Cu<sub>4</sub>Pt<sub>3</sub>Ti<sub>2</sub> (C2/m) by r2SCAN => E_above_hull 56 meV/atom, E<sub>coh</sub> 5.20 eV atom⁻¹, DOS at the Fermi level 0.40 per eV per atom, γ<sub>bare</sub> 8.55 mJ/(mol K²), crystal density 12.62 g/cm3, DFT+SOC formation energy -0.527 eV atom⁻¹
Sc3Rh2Ga (P4/mmm) by r2SCAN => E_above_hull 15 meV/atom, E<sub>coh</sub> 5.23 eV atom⁻¹, DOS at the Fermi level 0.40 per eV per atom, γ<sub>bare</sub> 5.64 mJ/(mol K²), crystal density 6.58 g/cm3
MoW<sub>2</sub>NbB<sub>4</sub> (Amm2) by r2SCAN => E_above_hull 6 meV/atom, E<sub>coh</sub> 7.14 eV atom⁻¹, DOS at the Fermi level 0.34 per eV per atom, γ<sub>bare</sub> 6.32 mJ/(mol K²), crystal density 11.78 g/cm3, DFT+SOC formation energy -0.527 eV atom⁻¹
HfCo6Zn5 (Cmmm) by r2SCAN => E_above_hull 124 meV/atom, E<sub>coh</sub> 3.51 eV atom⁻¹, DOS at the Fermi level 0.57 per eV per atom, γ<sub>bare</sub> 16.0 mJ/(mol K²), crystal density 9.47 g/cm3, DFT+SOC formation energy -0.005 eV atom⁻¹